Calculated properties

According to PBEsol+DMFT, cadmium copper sulfide (CdCu₄S₅) (space group I4̄) (at the lattice parameters of MnCu₄S₅) has a γel of 16.47 mJ/(mol K²).

According to r2SCAN, zirconium fluoride (ZrF₄) (space group P2₁/c) has a lattice vibrational entropy at 50 K of 4.5 J/(mol K), a lattice vibrational entropy at 100 K of 22.5 J/(mol K), a lattice vibrational entropy at 200 K of 66.0 J/(mol K), a lattice vibrational entropy at 298 K of 103.5 J/(mol K), a lattice vibrational entropy at 600 K of 182.0 J/(mol K) and a lattice vibrational entropy at 1000 K of 243.5 J/(mol K). As measured, ZrF4 (β, monoclinic, C2/c) has a standard entropy of 25 cal/(mol K) (single crystal, 298.15 K).

According to r2SCAN, rhodium vanadium oxide (Rh₂VO₆) (space group P321) has an energy above the hull (EAH) of 44 meV per atom, a cohesive energy (E_coh) of 5.13 eV/atom, an electronic DOS g(EF) of 0.39 per eV per atom, a bare Sommerfeld coefficient of 8.37 mJ/(mol K²) and a D_calc of 6.50 g/cm3.

According to r2SCAN, Ba₃BiTe₂O₉ (space group P3̄m1) has an energy above the hull (EAH) of 133 meV per atom, a cohesive energy (E_coh) of 4.53 eV/atom, an electronic DOS g(EF) of 0.10 per eV per atom, a bare Sommerfeld coefficient of 3.6 mJ/(mol K²), a D_calc of 6.95 g/cm3 and a SOC-corrected formation energy of -1.925 eV/atom.

At the r2SCAN level, amorphous Co77Si13P10 (remark: a learned potential made the glass) shows a S_vib(300 K) of 3.27 k_B per atom and a zero-point energy per atom of 41.8 meV per atom.

According to PBEsol+DMFT, a (110)-oriented surface of CoPd₂Al₃ intermetallic (space group P4/mmm) (d_slab = 8.2 Å) has a γel of 10.104 mJ/(mol K²).

At the r2SCAN level, MgTi₅Rh₆ intermetallic (space group Immm) shows an energy above the hull (EAH) of 28 meV per atom, a cohesive energy (E_coh) of 5.61 eV/atom, an electronic DOS g(EF) of 1.00 per eV per atom, a bare Sommerfeld coefficient of 28.2 mJ/(mol K²) and a D_calc of 8.27 g/cm3.

At the PBEsol level, HfSeTe (space group F4̄3m) shows a softest optical mode frequency at q = 0 (negative if unstable) of 49.45 cm-1, an isotropically averaged linear thermal expansion coefficient (TEC) at 300 K of 12.26 10⁻⁶/K, a Gruneisen gamma at 300 K of 0.919, a heat capacity Cp at 300 K of 73.17 J/(mol K) and a S(298.15 K) of 124.53 J/(mol K).